## V3O4 (space group I4_1/amd, no. 141)
a study of an altermagnet's splitting in HSE06 (with r²SCAN's k-mesh correction) results
remark: from a coarse k-mesh
average altermagnetic spin splitting (HSE06): 0.062 eV